DFT results

tetragonal KCu2S2 [I4/mmm] by r²SCAN+rVV10 => net magnetic moment 0.00 μB per formula unit
orthorhombic Y2ScSiC [Cmcm] by r²SCAN => net magnetic moment 0.00 μB per formula unit
tetragonal NaMgAs [P4/nmm] by r²SCAN+rVV10 => net magnetic moment 0.00 μB per formula unit
Mo3Cr22Ni50 [P1] by r²SCAN => net magnetic moment 0.00 μB per formula unit
dolomite-type BaTi(BO3)2 by r²SCAN => net magnetic moment 0.00 μB per formula unit
orthorhombic GdPd2SiGe [Cmcm] by BLYP+U (remark: another spin order may be lower) => net magnetic moment 7.14 μB per formula unit
rhombohedral BiFe2AlO6 [R3] by LDA => net magnetic moment 0.05 μB per formula unit
tetragonal BeSnF4 [P4/n] by r²SCAN+rVV10 => net magnetic moment 0.00 μB per formula unit
orthorhombic CaTlVO4 [P212121] by r²SCAN => net magnetic moment 0.00 μB per formula unit
orthorhombic MgVPBr [Pmm2] by r²SCAN (remark: another spin order may be lower) => net magnetic moment 3.00 μB per formula unit
tetragonal LaRh2In2 [P4/nmm] by r²SCAN => net magnetic moment 0.00 μB per formula unit
hexagonal Lu2Co15Ru2 [P63/mmc] by r²SCAN => net magnetic moment 28.35 μB per formula unit
cubic TiVW2 [Fm-3m] by r²SCAN => net magnetic moment 0.00 μB per formula unit
La6AuN [R-3] by r²SCAN => net magnetic moment 1.95 μB per formula unit
Rb2CrF4 [I4/mmm] by r²SCAN+rVV10 (remark: other calculations of this phase find no net moment) => net magnetic moment 4.00 μB per formula unit
zinc-blende BeTe by HSE => net magnetic moment 0.00 μB per formula unit
hexagonal Cd(OH)2 by r²SCAN+rVV10 => net magnetic moment 0.00 μB per formula unit
orthorhombic Nd2Ti3O9 [Pnma] by r²SCAN (remark: 4f moments left out) => net magnetic moment 0.00 μB per formula unit
monoclinic LaY3S6 [P21/m] by r²SCAN => net magnetic moment 0.00 μB per formula unit
trigonal Mn4Ga2CN [P-3m1] by r²SCAN => net magnetic moment 0.00 μB per formula unit
tetragonal SrMgFeH5 [I4/mmm] by r²SCAN => net magnetic moment 0.00 μB per formula unit
monoclinic Ge2SeS [P21/m] by rev-vdW-DF2 => net magnetic moment 0.00 μB per formula unit
S2O5 [P1] by HSEsol => net magnetic moment 0.00 μB per formula unit
monoclinic Na3LiGa4Se6 [C2/m] by r²SCAN+rVV10 => net magnetic moment 0.00 μB per formula unit
hexagonal LiNbB4 [P6/mmm] by r²SCAN => net magnetic moment 0.00 μB per formula unit
rhombohedral Ta2FeB7 [R-3m] by r²SCAN => net magnetic moment 0.00 μB per formula unit
orthorhombic MnFe11Pt2Pd2 [Amm2] by GGA-PBEsol (remark: another spin order may be lower) => net magnetic moment 33.56 μB per formula unit
tetragonal Rh6CuNiAl4 [I4/mmm] by rev-vdW-DF2 (remark: another spin order may be lower) => net magnetic moment 1.70 μB per formula unit
Pt2In5 [Cmcm] by GGA-PBE => net magnetic moment 0.00 μB per formula unit
cubic TiMn3Pt4 [Pm-3m] by r²SCAN (remark: the magnetic order is undecided) => net magnetic moment 3.26 μB per formula unit
cubic CoPt [Pm-3m] by r²SCAN+rVV10 (remark: another spin order may be lower) => net magnetic moment 2.42 μB per formula unit
rhombohedral Cu3Mn [R-3m] by HSE12s (remark: not the ground state) => net magnetic moment 4.63 μB per formula unit